First-principles data

With GGA-PBEsol, we obtain for rhombohedral Sc2InAl2N5 [R3m] a mean electron mass of 0.46 m_e.

Calculations on rhombohedral La3BiS6 [R-3] with r2SCAN+rVV10 yield a mean electron mass of 2.20 m_e.

With r2SCAN+D3(BJ), we obtain for tetragonal Bi2OS2 [P4/nmm] a mean electron mass of 0.21 m_e.

With r2SCAN+rVV10, we obtain for triclinic CaSn4Se6 [P1] a mean electron mass of 0.67 m_e.

With r2SCAN+rVV10, we obtain for UOBr3 [C2/m] a mean electron mass of 9.10 m_e.

With r2SCAN+rVV10, we obtain for triclinic BaAg2SiTeS3 [P1] a mean electron mass of 0.48 m_e.

Calculations on orthorhombic K2BaIrO5 [Immm] with r2SCAN meta-GGA yield a mean electron mass of 2.80 m_e.

Calculations on monoclinic MgCdZnHgSe4 [Pm] ((2,2) superlattice) with OFR2 yield a mean electron mass of 0.09 m_e.

With r2SCAN+U, we obtain for perovskite NdCrO3 a mean electron mass of 1.10 m_e.

With r2SCAN meta-GGA, we obtain for monoclinic HgBiOSe [C2] a mean electron mass of 0.32 m_e.

Calculations on trigonal MgZnSeS [P3m1] with r2SCAN meta-GGA yield a mean electron mass of 0.19 m_e.

With r2SCAN+SOC, we obtain for monoclinic Al2Cu2S2TeSe [Cm] a mean electron mass of 0.40 m_e.

Calculations on monoclinic Pb5Zr4TiO15 [Cm] with r2SCAN meta-GGA yield a mean electron mass of 3.20 m_e.

Calculations on monoclinic LaY2Cu3O6 [C2/m] with r2SCAN meta-GGA (remark: doubtful) yield a mean electron mass of 0.74 m_e.

Calculations on CaCrO4 [I41/amd] with r2SCAN, without spin-orbit coupling, over all directions yield a mean electron mass of 1.47 m_e.

With r2SCAN meta-GGA, we obtain for tetragonal Bi2CdO2Se2 [P4_2/nmc] a mean electron mass of 0.28 m_e.

Calculations on KHg2Cl5 [Immm] with GGA-PBEsol yield a mean electron mass of 0.28 m_e.

Calculations on orthorhombic MnGaAlO4 [Cmcm] with r2SCAN+U yield a mean electron mass of 0.36 m_e.

Calculations on monoclinic RbAcTiO4 [P2_1/m] with r2SCAN meta-GGA yield a mean electron mass of 0.72 m_e.

With r2SCAN+U, we obtain for Sr4Ca3MnO8 [R-3m] a mean electron mass of 0.66 m_e.

Calculations on ScAg2GaS4 [I-4] with GGA-PBEsol yield a mean electron mass of 0.90 m_e.

With AM05, we obtain for TlNbO4 [P2/c] a mean electron mass of 0.89 m_e.

With r2SCAN meta-GGA, we obtain for monoclinic Rb2RhO4 [C2/m] a mean electron mass of 22.00 m_e.

Calculations on monoclinic RbTlZnBr4 [P2_1/m] with r2SCAN+rVV10 yield a mean electron mass of 0.73 m_e.

Calculations on trigonal BaVAsO6 [P312] with r2SCAN meta-GGA yield a mean electron mass of 1.10 m_e.

With r2SCAN meta-GGA, we obtain for monoclinic SrPmAgS3 [P2_1/m] a mean electron mass of 0.52 m_e.

Calculations on monoclinic Ba2P2O7 [C2/m] with HSE06 hybrid DFT yield a mean electron mass of 0.53 m_e.

Calculations on trigonal Cs2PtF6 [P-3m1] with r2SCAN meta-GGA yield a mean electron mass of 6.80 m_e.

With r2SCAN meta-GGA, we obtain for Cs3YF6 [P21/c] a mean electron mass of 0.50 m_e.

With HSE06 hybrid DFT, we obtain for rhombohedral Sc2InSbO6 [R3] (remark: doubtful) a mean electron mass of 1.53 m_e.

Calculations on cubic LiNbIrTl [F-43m] with r2SCAN meta-GGA yield a mean electron mass of 0.38 m_e.

With r2SCAN+U, we obtain for rhombohedral LuCo(CO3)2 [R-3] a mean electron mass of 1.00 m_e.